First-principles data

- trigonal MgZn₂F₆ (P-31m, trigonal), 600 K: r²SCAN frequency below which heat is carried (50%) 74 cm-1, frequency below which heat is carried (90%) 271 cm-1